C1 O1 Y3 (space group C2/m) by r²SCAN -> conventional cell volume (Z = 4) 377.2 Å³, volume per atom 18.86 Å³
PbSnS2 (space group Pmmn) by GGA-PBEsol -> conventional cell volume (8 atoms) 196.8 Å³
Na6LiBa2 (space group P-3m1) by r²SCAN+rVV10 -> conventional cell volume 380.2 Å³, number of atoms in the cell 9, volume per atom 42.25 Å³
fluorite-type CoSi2 (space group Fm-3m) by r²SCAN -> conventional cell volume 150.1 Å³, number of formula units Z 4, volume per atom 12.51 Å³
ZrTiNbN3 (space group P3m1) by GGA-PBEsol -> conventional cell volume (6 atoms) 63.13 Å³
calcium lanthanum sulfide (Ca₂LaS₃) (space group P3̄m1) by LDA -> conventional cell volume 134.0 Å³, number of atoms in the cell 6
rubidium lithium iron oxide (Rb₂LiFeO₄) (space group Cmc2₁) by PBE0 -> conventional cell volume (Z = 4) 533.1 Å³
lithium cerium sulfide (LiCeS₂) (space group R3̄m) by GGA-PBEsol -> conventional cell volume (hexagonal axes) 251.1 Å³, number of formula units Z 3
Br3 Cd3 Sb1 (space group Pm) by r²SCAN -> conventional cell volume (Z = 1) 255.1 Å³
manganese rhodium carbide (Mn₂Rh₂C) (space group P4/mmm) by r²SCAN -> conventional cell volume 64.40 Å³, number of formula units Z 1
TaNb2Al9 (space group C2/m) by r²SCAN -> conventional cell volume 376.3 Å³, number of atoms in the cell 24
lead copper oxide (PbCu₂O₃) (space group C2/c) by r²SCAN+U -> conventional cell volume 327.1 Å³, number of formula units Z 4
C3 Ge2 Si4 Sn1 (space group R3m) by SevenNet-0 (machine-learned potential) -> conventional cell volume (hexagonal axes, 30 atoms) 462.7 Å³
molybdenum tungsten selenide (MoWSe₄) (space group P6̄m2) by LDA -> conventional cell volume 117.8 Å³, number of formula units Z 1
sodium thorium fluoride (Na₂ThF₆) (space group P3̄1m) by r²SCAN+D3(BJ)-ATM+SOC -> conventional cell volume (Z = 1) 137.8 Å³
Ag1 Br1 Cu1 I1 (space group R3m) by r²SCAN+rVV10 -> conventional cell volume (hexagonal axes, Z = 6) 613.0 Å³